Q: What does DFT (PBEsol) give for MnIr3Al2 in P4/mmm, no. 123 (remark: not the ground state; doubtful)?
A: The atomic orbital magnetic moment (most magnetic element) is 0.058 μ_B.